formula  space group  system  theory  average lattice thermal conductivity at 300 K (PBEsol) [W/(m·K)]
rhombohedral La2CeO5  R-3m  temperature: 300  Boltzmann equation in PBEsol  4.37